Simulation summary

| Crystal | Theory | Remark | Result |
|---|---|---|---|
| CdTe(110)/orthorhombic BaTiO3(010) heterostructure | r2SCAN+rVV10 with HSE06 band edges | - | E_v(CdTe) - E_v(BaTiO3) 2.03 eV; E_c(CdTe) - E_c(BaTiO3) -0.192 eV |
| ε-GaSe(0001)/PbTi3O7(001) heterostructure | r2SCAN+rVV10 with HSE06 band edges | - | E_v(GaSe) - E_v(PbTi3O7) 1.07 eV; E_c(GaSe) - E_c(PbTi3O7) -0.440 eV |
| Pnma SrZrO3(010) on Fm-3m PbS(100) | r2SCAN+rVV10 with HSE06 band edges | - | E_v(SrZrO3) - E_v(PbS) -2.96 eV; E_c(SrZrO3) - E_c(PbS) 1.90 eV |
| CsAu(110)/Ca2Ta2O7(110) heterostructure | r2SCAN+rVV10 with HSE06 band edges | - | E_v(CsAu) - E_v(Ca2Ta2O7) 1.42 eV; E_c(CsAu) - E_c(Ca2Ta2O7) -1.22 eV |
| ZnIn2Te4(100)/FeAs2(101) heterostructure | r2SCAN+rVV10 with HSE06 band edges | - | E_v(ZnIn2Te4) - E_v(FeAs2) -0.10 eV; E_c(ZnIn2Te4) - E_c(FeAs2) 0.02 eV |
| Sr2Ta2O7(010)/VFeSb(110) heterostructure | r2SCAN+rVV10 with HSE06 band edges | - | E_v(Sr2Ta2O7) - E_v(VFeSb) -3.56 eV; E_c(Sr2Ta2O7) - E_c(VFeSb) -0.652 eV |
| P63/mmc BN(0001) on R-3m Sr2NBr(0001), fit 2 | r2SCAN+rVV10 with HSE06 band edges | - | E_v(BN) - E_v(Sr2NBr) -1.26 eV; E_c(BN) - E_c(Sr2NBr) 1.38 eV |
| BaSi2O5(100)/cubic ZnS(111)A heterostructure | r2SCAN+rVV10 with HSE06 band edges | - | E_v(BaSi2O5) - E_v(ZnS) -1.62 eV; E_c(BaSi2O5) - E_c(ZnS) 1.65 eV |
| Si(110)/SrSb2O6(11-20) heterostructure, coincidence cell 2 | r2SCAN+rVV10 with HSE06 band edges | - | E_v(Si) - E_v(SrSb2O6) 3.89 eV; E_c(Si) - E_c(SrSb2O6) 0.149 eV |
| CaSe(100)/SiSe2(010) heterostructure | r2SCAN+rVV10 with HSE06 band edges | - | E_v(CaSe) - E_v(SiSe2) 1.50 eV; E_c(CaSe) - E_c(SiSe2) 1.69 eV |
| rhombohedral LaAlO3(10-14)/InS(100) heterostructure | r2SCAN+rVV10 with HSE06 band edges | - | E_v(LaAlO3) - E_v(InS) -1.41 eV; E_c(LaAlO3) - E_c(InS) 1.94 eV |
| Al5C3N(0001)/tetragonal BaTiO3(100) heterostructure | r2SCAN+rVV10 with HSE06 band edges | - | E_v(Al5C3N) - E_v(BaTiO3) 2.20 eV; E_c(Al5C3N) - E_c(BaTiO3) 1.22 eV |
| SrZrN2(10-14)/BaSnO3(110) heterostructure | r2SCAN+rVV10 with HSE06 band edges | - | E_v(SrZrN2) - E_v(BaSnO3) 2.58 eV; E_c(SrZrN2) - E_c(BaSnO3) 1.14 eV |
| R-3m KPrS2(10-14) on R3m InGaZnO4(11-20) | r2SCAN+rVV10 with HSE06 band edges | 4f levels left out | E_v(KPrS2) - E_v(InGaZnO4) 1.32 eV; E_c(KPrS2) - E_c(InGaZnO4) 1.41 eV |
| SiO2(100) [I-42d]/Lu2O3(110) heterostructure | r2SCAN+rVV10 with HSE06 band edges | - | E_v(SiO2) - E_v(Lu2O3) -2.27 eV; E_c(SiO2) - E_c(Lu2O3) -0.16 eV |
| Cs2TeBr6(111)/BiO2(111) heterostructure | r2SCAN+rVV10 with HSE06 band edges | - | E_v(Cs2TeBr6) - E_v(BiO2) 1.13 eV; E_c(Cs2TeBr6) - E_c(BiO2) 1.26 eV |
| tetragonal BaTiO3(110)/RuSi(110) heterostructure | r2SCAN+rVV10 with HSE06 band edges | - | E_v(BaTiO3) - E_v(RuSi) -3.05 eV; E_c(BaTiO3) - E_c(RuSi) -0.464 eV |
| hexagonal CdS(11-20)/ScAuSn(110) heterostructure | r2SCAN+rVV10 with HSE06 band edges | - | E_v(CdS) - E_v(ScAuSn) -1.90 eV; E_c(CdS) - E_c(ScAuSn) 0.14 eV |
| Sr2Sn(001)/MnO2(101) heterostructure | r2SCAN+rVV10 with HSE06 band edges | - | E_v(Sr2Sn) - E_v(MnO2) 1.66 eV; E_c(Sr2Sn) - E_c(MnO2) 0.42 eV |
| AlInAs2(100) [zincblende (110)]/GaAs(110) heterostructure | HSE | not checked against measurements | E_v(AlInAs2) - E_v(GaAs) -0.08 eV; E_c(AlInAs2) - E_c(GaAs) 0.00 eV |
| PbSe(111)/Fe2O3(0001) heterostructure | r2SCAN+rVV10 with HSE06 band edges | - | E_v(PbSe) - E_v(Fe2O3) 2.55 eV |
| HgCdTe2(112) [zincblende (110)]/hexagonal MoTe2(0001) heterostructure | r2SCAN+rVV10 with HSE06 band edges | - | E_v(HgCdTe2) - E_v(MoTe2) -0.00765 eV; E_c(HgCdTe2) - E_c(MoTe2) -0.784 eV |
| K2Te(110)/In2O3(110) heterostructure | r2SCAN+rVV10 with HSE06 band edges | - | E_v(K2Te) - E_v(In2O3) 1.57 eV; E_c(K2Te) - E_c(In2O3) 1.75 eV |
| CdAs2(110)/SrAl4O7(100) heterostructure | r2SCAN+rVV10 with HSE06 band edges | - | E_v(CdAs2) - E_v(SrAl4O7) 3.66 eV; E_c(CdAs2) - E_c(SrAl4O7) -1.02 eV |
| F-43m GaAs(100) on R-3m CaCN2(01-12) | r2SCAN+rVV10 with HSE06 band edges | - | E_v(GaAs) - E_v(CaCN2) 2.20 eV; E_c(GaAs) - E_c(CaCN2) -1.35 eV |
| hexagonal MoS2(0001)/KMgH3(110) heterostructure | r2SCAN+rVV10 with HSE06 band edges | - | E_v(MoS2) - E_v(KMgH3) 0.296 eV; E_c(MoS2) - E_c(KMgH3) -1.87 eV |
| HfO2(010) [Pbca]/ZnGa2S4(100) heterostructure | r2SCAN+rVV10 with HSE06 band edges | - | E_v(HfO2) - E_v(ZnGa2S4) -2.70 eV; E_c(HfO2) - E_c(ZnGa2S4) -0.261 eV |
| hexagonal Si3N4(10-10)/Ge(110) heterostructure | r2SCAN+rVV10 with HSE06 band edges | - | E_v(Si3N4) - E_v(Ge) -2.14 eV; E_c(Si3N4) - E_c(Ge) 2.98 eV |
| P(010)/PdS(110) heterostructure | r2SCAN+rVV10 with HSE06 band edges | - | E_v(P) - E_v(PdS) 0.57 eV; E_c(P) - E_c(PdS) 0.08 eV |
| AlGaAs2(100) [zincblende (110)]/cubic HfO2(110) heterostructure | r2SCAN+rVV10 with HSE06 band edges | - | E_v(AlGaAs2) - E_v(HfO2) 3.65 eV; E_c(AlGaAs2) - E_c(HfO2) -0.0300 eV |
| XeF2(101)/CuCrO2(1-102) heterostructure | r2SCAN+rVV10 with HSE06 band edges | - | E_v(XeF2) - E_v(CuCrO2) -0.62 eV; E_c(XeF2) - E_c(CuCrO2) -0.01 eV |
| CuPN2(100)/BaMg2As2(0001) heterostructure | r2SCAN+rVV10 with HSE06 band edges | - | E_v(CuPN2) - E_v(BaMg2As2) -0.34 eV; E_c(CuPN2) - E_c(BaMg2As2) 1.38 eV |